DFT results

When cubic BAs (+1.6% biaxial strain in the (111) plane) is calculated with BLYP, the CBM effective mass is 0.32 m_0.

When ZrRuTe [F-43m] is calculated with r²SCAN+rVV10, the CBM effective mass is 0.51 m_0.

When anti-K2NiF4-type Ba4As2O is calculated with r2SCAN meta-GGA, the CBM effective mass is 0.30 m_0.

We ran r2SCAN meta-GGA on BiI2Cl [C2/m] and found that its CBM effective mass is 0.39 m_0.

When an atomically thin sheet of BN [P-6m2] (1 layer) is calculated with non-SCC DFTB+LJ (tight binding), the CBM effective mass is 0.53 m_0.

When MgCaS2 [P4/mmm] is calculated with DFT (PBE), the CBM effective mass is 0.33 m_0.

We ran PBE+rVV10L on ZnMgO2 [P-4m2] (-1% biaxial strain in the (100) plane) and found that its CBM effective mass is 0.26 m_0.

We ran DFT (PBEsol) on GaIn2N3 [Immm] and found that its CBM effective mass is 0.09 m_0.

We ran DFT (PBEsol) on rutile SnO2 [P4_2/mnm] (+0.75% biaxial strain in the (001) plane) and found that its CBM effective mass is 0.17 m_0. In experiments on unstrained SnO2 (P42/mnm), the electron mass is 0.3 m_e (density-of-states).

When antifluorite Li2S [Fm-3m] is calculated with PBEsol+SOC, the CBM effective mass is 0.39 m_0.

We ran DFT (PBE) on NaCl-type CaSe and found that its CBM effective mass is 0.40 m_0.

When Li8Te3O [Pm-3m] is calculated with r2SCAN meta-GGA, the CBM effective mass is 0.40 m_0.

We ran DFT-LDA on hexagonal La2O2S (+0.8% biaxial strain in the (0001) plane) and found that its CBM effective mass is 0.96 m_0.

We ran DFT (PBEsol) on MgHgSeTe [R3m] (remark: doubtful: the gap is so narrow that the bands may be inverted) and found that its CBM effective mass is 0.04 m_0.

When GaAlN2 [Pmc21] is calculated with DFT-LDA, the CBM effective mass is 0.26 m_0.

We ran r2SCAN meta-GGA on Zn4Si4Sb3As5 [P1] and found that its CBM effective mass is 0.15 m_0.